Simulation summary

We ran HSE06+SOC on electrons in BaGa2(P2O7)2 (P-1) and found that its 900 K Seebeck coefficient when doped to 1e+18 carriers per cubic centimeter is -552 uV/K, its 900 K Seebeck coefficient when doped to 1e+19 carriers per cubic centimeter is -356 uV/K and its 900 K Seebeck coefficient when doped to 1e+20 carriers per cubic centimeter is -171 uV/K.